Calculated properties

* forsterite (Mg2SiO4) [Pnma]: HSE06 cell volume (28 atoms) 289.8 Å³
* Y6NbSe12 [No. 148]: MACE-MPA-0 (machine-learned potential) unit cell volume (hexagonal axes) 1544 Å³, number of atoms in the cell 57, volume per atom 27.08 Å³
* In4AlP4As [Imm2]: r²SCANh cell volume (20 atoms) 499.0 Å³, volume per atom 24.95 Å³
* LuSeF [No. 129]: r2SCAN volume of the unit cell 100.8 Å³, number of atoms in the cell 6
* SiGe [No. 187]: CHGNet 0.3.0 (machine-learned potential) unit cell volume 88.68 Å³, number of atoms in the cell 4, volume per atom 22.17 Å³
* Na3Li3Sb2 [No. 187]: BLYP+D3(BJ) cell volume V 176.1 Å³, number of atoms in the cell 8
* YLu3Zn2In2 [I4mm]: HSE06 unit cell volume (Z = 2) 378.4 Å³
* MgBeTe2 [I-42d]: HSE06 cell volume (16 atoms) 440.6 Å³, volume per atom 27.54 Å³
* YSc4InN6 [No. 6]: PET-MAD-S 1.6 (machine-learned potential) cell volume (12 atoms) 145.2 Å³
* InGa2As3 [No. 156]: PBE cell volume 154.7 Å³, number of formula units Z 1
* Nb3Se [No. 223]: r2SCAN unit-cell volume 135.7 Å³, number of formula units Z 2, volume per atom 16.96 Å³
* Rb3Tl3CdBr8 [No. 166]: r²SCAN+rVV10 volume of the conventional unit cell (hexagonal axes, 45 atoms) 1767 Å³
* Sr2Pb2SmCu3O8 [No. 123]: r2SCAN volume of the conventional unit cell 231.4 Å³, number of atoms in the cell 16
* Ge2TeS2 [No. 9]: HSE06 unit cell volume 718.7 Å³, number of formula units Z 4
* Sc6InP2S3 [No. 12]: r2SCAN unit cell volume (Z = 2) 462.2 Å³
* TiMo5 [No. 65]: HSE06 unit cell volume 184.5 Å³, number of formula units Z 2